First-principles data

Task: estimate the r2SCAN result for Ca8RhAu2 (C2/m).
Answer: plasma frequency ωp 2.89 eV, root-mean-square Fermi velocity 3.25 ×10⁵ m/s, bulk resistivity × electron mean free path 21.2 ×10⁻¹⁶ Ω m², smallest intraband plasma frequency 2.58 eV, max. plasma freq. 3.04 eV and ρλ product along the best axis 19.5 ×10⁻¹⁶ Ω m²

Task: estimate the PBEsol result for RhCo2Ru2Al5 (P4/mmm) (remark: doubtful).
Answer: density of electronic states g(E) within roughly 0.2 eV on either side of the Fermi level 0.489 states/eV per atom

Q: What does r2SCAN give for CaY3Pd4 (P4/mmm)?
A: The second-order elastic constant C11 is 129 GPa, the second-order elastic constant C12 is 66.0 GPa, the second-order elastic constant C13 is 61.3 GPa, the second-order elastic constant C33 is 130 GPa, the second-order elastic constant C44 is 29.4 GPa and the second-order elastic constant C66 is 36.5 GPa.

Task: estimate the rev-vdW-DF2 result for SnPt3Te8 (P-3m1) (-1% biaxial strain in the (0001) plane).
Answer: mean atomic volume 26 A^3/atom

Task: estimate the r2SCAN result for Ba2AgSn2 (C2/m).
Answer: second-order elastic constant C46 -1.4 GPa

Q: What does PBEsol give for Al4PAs3 (P-4m2)?
A: The calculated minimum direct band gap is 1.317 eV.

Q: What does r2SCAN give for gold at the ruthenium position in RuIrCo (I4mm) (1 in every 9 substituted)?
A: The density of electronic states g(E) within roughly 0.4 eV on either side of the Fermi level is 1.103 states/eV per atom, the spin polarisation in the vicinity of the Fermi level is -12.22 %, the total spin moment ms of the cell is 19.16 μ_B and the largest on-site spin moment is 1.924 μ_B.

Task: estimate the r2SCAN + spin-orbit coupling result for CoNi14Cu (Amm2).
Answer: m_orb(Co) for M ∥ b 0.070 μ_B, m_orb(Cu) for M ∥ b 0.002 μ_B, orbital contribution to the Co magnetic moment with spins oriented along the c axis 0.075 μ_B and orbital contribution to the Cu magnetic moment with spins oriented along the c axis 0.003 μ_B